Simulation summary

OFR2 predicts that KAg4NBr2 in R-3m has a density of states within about 0.4 eV of the Fermi level of 0.176 states/eV per atom.

DFT (r2SCAN) gives Mg3Pt4Al7 in C2/m a reflectance (450 nm) of 65 %, a reflectance (550 nm) of 68 %, a reflectance (633 nm) of 70 % and a reflectance (650 nm) of 70 %.

MACE-MPA-0 (machine-learned potential) predicts that MgZr3As in Pm-3m has a lowest optical phonon at the zone centre (negative if imaginary) of -84.28 cm⁻¹.

MACE-MPA-0 (machine-learned potential) gives CaRhIrSn2 in P4/nmm an energy of formation of -0.55 eV/atom.

r2SCAN and r2SCAN+rVV10 gives ZnIn2Se3S in P1 a static permittivity of 9.9.

r2SCAN+U predicts that CaMnF5 in C2/c has an elastic constant (C44) of 29.0 GPa, an elastic constant (C55) of 51.9 GPa, an elastic constant (C66) of 11.5 GPa, an elastic constant (C15) of 51.2 GPa, an elastic constant (C25) of -27.1 GPa and an elastic constant (C35) of -15.4 GPa.

DFT (r2SCAN) predicts that VNiGa2 in P4/mmm has a net moment of 0.00 μB/atom.

DFT (r2SCAN) gives Pt3GaSi2 in P21/m a unscreened plasma energy of free electrons of 4.05 eV, a least unscreened plasma energy over polarisations of 3.40 eV, a lowest plasmon of 19.36 eV, a sunlight absorbed by an opaque piece of 43 %, a daylight through a 10 nm film of 26 % and a width of hyperbolic range of 0.00 eV.

DFT (r2SCAN) predicts that LiTb2CuO2Se2 in P-4m2 has a nearest neighbours (Tb–O) of 2.25 Å, a nearest neighbours (Cu–Se) of 2.49 Å and a nearest neighbours (Li–Se) of 2.49 Å.

DFT (r2SCAN) predicts that CsK2(O2)3 in P6/mmm has an electron density of states mass of 6.6 m_e, an effective density of conduction states at 300 K of 4.2e+20 per cm³, a distance to the next conduction band of its spin of 0.34 eV, a hole mass of 6.6 m_e, a hole density of states mass of 5.6 m_e and an effective density of valence states at 300 K of 3.4e+20 per cm³.

hybrid DFT (HSE06) predicts that a neutral O interstitial in CoPdAs6 in C2/m (32-atom cell, from the pure elements) (remark: doubtful: it includes the strain energy of another functional's geometry) has a defect formation energy of -0.81 eV.

r2SCAN with HSE06 band edges predicts that Li on the Sr site in Ruddlesden-Popper Sr2TiO4 (in the growth that favours it most) has a formation energy with Fermi level at valence band top (charge +1) of 1.78 eV, a formation energy with Fermi level at valence band top (charge 0) of 2.42 eV and a formation energy with Fermi level at valence band top (charge -1) of 3.18 eV.

DFT (r2SCAN) gives Zr2TaFe8Al in R3m a net moment of 1.27 μB/atom.

Measurements on CuGaSe2 (I-42d) find a bulk modulus of 71 GPa (chalcopyrite). DFT (r2SCAN) gives chalcopyrite CuGaSe2 in I-42d a highest mode slope of 5.3 cm-1/GPa, a highest mode Gruneisen parameter of 1.52, a least Gruneisen parameter of modes from 50 cm-1 of -1.0 and a bulk modulus of 70 GPa.

DFT (r2SCAN) predicts that Ca2ScTaO6 in P21/m has a bulk modulus of 166 GPa.

DFT (r2SCAN) gives the 193Ir Mössbauer spectrum of LaIrPdGe2 in P4/nmm an isomer shift against Ir metal (Ir) of 0.63 mm/s.

r2SCAN+U gives CsNpGeI6 in C2 a net moment of 0.44 μB/atom.

DFT (r2SCAN) predicts that MgZnSnO4 in Imma (at 600 K) has a cubic forces at classical thermal displacements percent of harmonic of 23, a four phonon percent of heat carrying phonons scattering of 8 and a tunnelling percent of conductivity of 6.

r2SCAN+rVV10 gives Im-3m Cs(100) on Pm-3m BaZrO3(100) a shortest distance across of 3.23 Å and an interface dipole of 0.21 eV.

DFT (r2SCAN) predicts that HgPo in Fm-3m has a bulk modulus of 49 GPa.

DFT (r2SCAN) predicts that MgLaCuP2 in P3m1 (-2.4% biaxial strain in the (11-20) plane, other dimensions held) has a lowest optical phonon at the zone centre (negative if imaginary) of 101.6 cm⁻¹, a mean electronic relative permittivity of 12.31 and a long-wavelength refractive index (mean over directions) of 3.509.

DFT (r2SCAN) predicts that Zr3Pd2ZnAl3 in P-62m has a plasma frequency of 3.12 eV, a rms Fermi velocity of 3.41 ×10⁵ m/s, a resistivity times mean free path of 18.1 ×10⁻¹⁶ Ω m², a lowest plasma frequency of 2.81 eV, a highest plasma frequency of 3.67 eV and a resistivity times mean free path along best axis of 14.0 ×10⁻¹⁶ Ω m².

DFT (r2SCAN) predicts that Ti3FeN in Cmcm has a net moment of 0.00 μB/atom.

DFT (PBEsol) gives Cr2In2C in P63/mmc a net moment of 0.09 μB/atom.

hybrid DFT (HSE06) gives TlVF2 in R-3m a sizes of the largest moments within atomic spheres (V) of 2.29 μB.

DFT (r2SCAN) predicts that Ti2IrPt in P4/mmm has a net moment of 0.00 μB/atom.

DFT (r2SCAN) gives Y2TiIr3 in P63/mmc a states at the Fermi level of 0.42 per eV per atom.

MACE-MPA-0 (machine-learned potential) predicts that Fe2As2O7 in P21/c (remark: doubtful: it relaxed to a cell whose proportions differ from the given one's by over 8%) has a bulk modulus of 71 GPa.

r2SCAN+rVV10 gives Sr2Au5Sb3 in Ibam a mean Bader basin volume (Sr) of 19.8 Å³, a mean Bader basin volume (Au) of 25.6 Å³ and a mean Bader basin volume (Sb) of 25.1 Å³.

DFT (r2SCAN) gives RhSn4 in Ccce a mean Bader charge (Rh) of -0.94 e and a mean Bader charge (Sn) of 0.23 e.

r2SCAN+rVV10 gives a-Ge10Sb21Te59Se10 (at.%) (remark: a learned potential made the glass) a mean Born charge (Ge) of 2.39 e, a mean Born charge (Sb) of 3.75 e, a mean Born charge (Se) of -2.38 e and a mean Born charge (Te) of -1.33 e.

r2SCAN+U+rVV10 gives NiCl2·4H2O in P21/c a largest spin moment within a sphere of 1.71 μB and a best other order less best altermagnet of -0.6 meV per magnetic atom.